Sc3Sn in Pm-3m, no. 221 was studied in PBEsol, where its volume of the unit cell equals 87.88 Å³ and its number of formula units Z equals 1.
corundum-type Mg4Ta2O9 was studied in AM05, where its unit cell volume equals 325.2 Å³, its number of formula units Z equals 2 and its volume per atom equals 10.84 Å³.
Within r2SCAN, PrPd3Be2 in Pnma, no. 62 is found to have a unit cell volume (Z = 4) of 380.2 Å³ and a volume per atom of 15.84 Å³.
gallium(II) oxide in P21/m, no. 11 was studied in r2SCAN, where its unit cell volume (16 atoms) equals 194.2 Å³ and its volume per atom equals 12.14 Å³.
SnSi3 in R3m, no. 160 was studied in CHGNet 0.3.0 (machine-learned potential), where its cell volume (hexagonal axes) equals 287.0 Å³ and its number of formula units Z equals 3.
Within PBEsol, TlIn4Br3I2 in C2/m, no. 12 is found to have a cell volume V of 727.6 Å³, a number of atoms in the cell of 20 and a volume per atom of 36.38 Å³.
Within PBE, titanium monocarbide in P3m1, no. 156 is found to have a unit-cell volume (Z = 3) of 82.25 Å³.
Cs2Ag3BH4 in P3, no. 143 was studied in r²SCAN+rVV10, where its unit cell volume (Z = 1) equals 220.8 Å³.
Within PBEsol, distorted-rutile niobium(IV) oxide in I41/a, no. 88 is found to have a unit cell volume (96 atoms) of 1114 Å³ and a volume per atom of 11.60 Å³.
Within MACE-MPA-0 (machine-learned potential), NiAuBi3 in P21/m is found to have a unit cell volume (10 atoms) of 256.4 Å³.
Within r2SCAN, Hf4Ni4Ir3Pt5 in Cmmm, no. 65 is found to have a unit cell volume of 473.0 Å³, a number of atoms in the cell of 32 and a volume per atom of 14.78 Å³.
Within r²SCAN+D4, ZnN2H4Te in P21, no. 4 is found to have a unit cell volume (Z = 2) of 205.9 Å³.
Within r2SCAN, NbPtGe in Pnma is found to have a unit cell volume of 192.3 Å³, a number of formula units Z of 4 and a volume per atom of 16.03 Å³.
Within PBEsol, InSnSb in R3m, no. 160 is found to have a unit-cell volume (hexagonal axes) of 516.6 Å³, a number of formula units Z of 6 and a volume per atom of 28.70 Å³.
MnRhAsBi in P3m1, no. 156 was studied in PBE, where its cell volume (4 atoms) equals 79.85 Å³ and its volume per atom equals 19.96 Å³.
Within PET-OMat-S (machine-learned potential), RbCN in R3m is found to have a cell volume (hexagonal axes, Z = 3) of 208.4 Å³.
USeS in P-62m, no. 189 was studied in r2SCAN, where its volume of the unit cell equals 199.4 Å³, its number of formula units Z equals 3 and its volume per atom equals 22.16 Å³.
La4Y4Sc in I4/mmm, no. 139 was studied in r2SCAN, where its unit cell volume equals 614.1 Å³ and its number of formula units Z equals 2.
Co2TeO6 in P321, no. 150 was studied in r²SCAN+U, where its unit cell volume (27 atoms) equals 282.4 Å³.
C18H8S4 in P21/c, no. 14 was studied in rVV10, where its unit cell volume (Z = 4) equals 1390 Å³ and its volume per atom equals 11.59 Å³.
In2AlGaP3As in Amm2 was studied in PBEsol, where its unit cell volume (16 atoms) equals 373.3 Å³.
Within LDA, ordered Si0.75Ge0.25 in P-4m2, no. 115 is found to have a volume of the unit cell (4 atoms) of 80.24 Å³ and a volume per atom of 20.06 Å³.
Within r2SCAN, Mn2GeSe4 in P-42m, no. 111 is found to have a unit cell volume (7 atoms) of 179.8 Å³.
SnSSe in Ima2, no. 46 was studied in optB88-vdW, where its unit-cell volume (Z = 4) equals 374.8 Å³.
MgTaRh2 in P4/mmm, no. 123 was studied in PBEsol+SOC, where its conventional cell volume (4 atoms) equals 61.51 Å³.
Fe13CoIr2 in P4/mmm, no. 123 was studied in MACE-MPA-0 (machine-learned potential), where its unit-cell volume (Z = 1) equals 197.1 Å³ and its volume per atom equals 12.32 Å³.
CoTi4S8 in C2/m, no. 12 was studied in r2SCAN, where its cell volume equals 459.2 Å³ and its number of formula units Z equals 2.
Within MACE-MPA-0+D3(BJ) (machine-learned potential), Sb4Se3Te3 in Pm, no. 6 is found to have a cell volume V of 287.6 Å³ and a number of formula units Z of 1.
Within PET-OMAD-S (machine-learned potential), In5P2As3 in R3m, no. 160 is found to have a conventional cell volume (hexagonal axes) of 812.4 Å³ and a number of formula units Z of 3.
Within r2SCAN, Cd2Ge2AsP3 in P2221, no. 17 is found to have a unit cell volume of 369.9 Å³ and a number of formula units Z of 2.
MoFe3Pt4 in P4/mmm, no. 123 was studied in r2SCAN, where its unit cell volume (Z = 1) equals 113.8 Å³.
GeSiCSn in R3m, no. 160 was studied in PBEsol, where its unit cell volume (hexagonal axes, 12 atoms) equals 220.6 Å³.